| formula | symmetry | case | theory | remark | result |
|---|---|---|---|---|---|
| monoclinic Ca2O3S3 | C2 | - | r2SCAN | - | theoretical band-gap energy 1.15 eV |
| hexagonal MoSe4W | P-6m2 | carriers: holes | HSE06 | - | smallest eigenvalue of the HSE06 hole effective mass tensor 0.38 m0; HSE06 hole effective mass along the heaviest direction 4.78 m0; HSE06 hole DOS mass 0.74 m0; assured hole density-of-states effective mass (HSE06) 0.70 m0; hole Fermi surface complexity factor (HSE06) 1.6; assured p-type complexity factor at the HSE06 level 1.5 |
| hexagonal CrMn3O8 | P63mc | for T = 300 K | r2SCAN+U | - | cubic anharmonic force as a percentage of the harmonic force at classical thermal displacements 12; % of heat-carrying phonon scattering from 4ph processes 2; off-diagonal contribution to lattice thermal conductivity in percent 2 |
| tetragonal GaNb5Si2 | I4/mcm | - | r2SCAN | - | unscreened Drude ħω_p 2.70 eV; lowest of the three principal unscreened plasma energies 2.61 eV; energy of the lowest plasmon mode 19.64 eV; solar absorptance α_s (opaque) 44 %; T_lum (film thickness 10 nm) 22 %; bandwidth of hyperbolic dispersion 0.00 eV |
| orthorhombic As3Ga2In2P | Fmm2 | - | PBEsol | - | maximum phonon frequency at Γ (simulation cell) 322.9 cm-1 |
| BaCaCu2Zn2 | P-3m1 | - | r2SCAN | - | interband part of Im ε(ω) at a photon energy of 0.5 eV 62; interband part of Im ε(ω) at a photon energy of 0.75 eV 34; interband part of Im ε(ω) at a photon energy of 1 eV 29; interband part of Im ε(ω) at a photon energy of 1.25 eV 29; interband part of Im ε(ω) at a photon energy of 1.5 eV 21; interband part of Im ε(ω) at a photon energy of 2 eV 12 |
| Zr6NiIr5 | Immm | - | r2SCAN | - | ratio of absorption cross-section to particle volume for a small sphere suspended in water at wavelengths of 400 to 700 nm 16 μm²/μm³; ratio of absorption cross-section to particle volume for a small sphere suspended in water at wavelengths of 700 to 1350 nm 5.4 μm²/μm³ |
| Cmmm Nb5B6(010) on R-3m Bi2Te3(0001) | - | - | r2SCAN+rVV10 | this method failed a lab check: work of separation | interface separation energy 2.42 J/m² |
| ortho-II Ba4Cu6O13Y2 | - | - | r2SCAN | - | magnetic moment 0.00 Bohr magnetons per atom |
| C28H46Li2N4 | P-1 | - | r2SCAN+rVV10 | - | hole mass along an axis tilted 7° from [110] 25 m0; effective mass of holes at 9° to the ab-plane normal 28 m0; hole mass along an axis tilted 7° from [1−10] 42 m0 |
| orthorhombic AgAl2AuS4 | P2221 | constrained to the AgAuGa2S4 lattice | r2SCAN | doubtful | directional harmonic mean hole mass ⟨1/m_h*⟩⁻¹ 1.462 m0 |
| cubic TaC(100)/tetragonal MgF2(110) | - | - | r2SCAN+rVV10 | - | minimum atom–atom distance between film and substrate 2.25 Å; interfacial dipole 0.0680 eV |
| tetragonal SSe3Sr4 | P4/mmm | F_Se, 2g (0, 0, 0.25), in the defect's most favourable growth limit | r2SCAN+rVV10 with HSE06 band edges | further charges may be stable | E_form at the VBM (q = +1) -1.68 eV; E_form at the VBM (q = -1) 4.58 eV |
| orthorhombic BaGa2Se4 | Cccm | (0 0 1) surface plane, terminated by half a layer of Ba over Se, from the bulk band edges | r2SCAN+rVV10 | - | CBM depth below vacuum 2.08 eV |
| tetragonal Co4Ge3PY2 | P4mm | - | r2SCAN | - | mean Y Bader volume 14.6 Å³; mean Co Bader volume 13.0 Å³; mean Ge Bader volume 17.6 Å³; mean P Bader volume 17.1 Å³ |
| tetragonal CoCu3Mg4 | P4/mmm | - | PBEsol | - | atomic volume 14.6 A^3/atom |